DFT results

NdZn (Pm-3m) by PBEsol → PBEsol temperature derivative of pressure at constant volume and 300 K 2.31 MPa/K, absolute value of the temperature derivative of pressure at constant volume and 300 K, calculated with PBEsol 2.31 MPa/K